Compound, Space group, Functional, net magnetization μ₀M with unconstrained spin directions [T], net moment per magnetic atom from an unconstrained noncollinear calculation [μ_B]
Fe3AlN4, P-43m, DFT (r2SCAN), 0.00, 0.00
Ag3F14Fe3Zn, R-3m, DFT (r2SCAN), 0.00, 0.00